Computed values

intermetallic La3ScAg4 (P4/mmm, #123) / r²SCAN / magnetization: 0.010 T / Fermi-level spin polarization: 7 %
BaSr(CO3)2 (C2/c, #15), n-type carriers / r2SCAN + SOC / Seebeck coefficient at 900 K and a carrier concentration of 1e+18 cm⁻³: -713 μV/K / Seebeck coefficient at 900 K and a carrier concentration of 1e+19 cm⁻³: -515 μV/K / Seebeck coefficient at 900 K and a carrier concentration of 1e+20 cm⁻³: -318 μV/K / Seebeck coefficient at 900 K and a carrier concentration of 1e+21 cm⁻³: -129 μV/K
AlGaNb2O8 (aluminum gallium niobium oxide) (Cm, #8) / r²SCAN / wavenumber of the lowest-lying optical phonon at the Brillouin zone centre (negative if imaginary): 117.0 cm^-1 / direction-averaged optical dielectric constant: 4.054 / directionally averaged long-wavelength refractive index: 2.013
HfCuSi2 (hafnium copper silicide) (P4/nmm, #129) / SevenNet-l3i5 (machine-learned potential) / elastic stiffness constant C44: 82.04 GPa / VRH Poisson's ratio: 0.297 / polycrystalline longitudinal sound velocity: 5.376 km/s / polycrystalline shear wave velocity: 2.891 km/s / Debye temperature ΘD from the average sound velocity: 387.4 K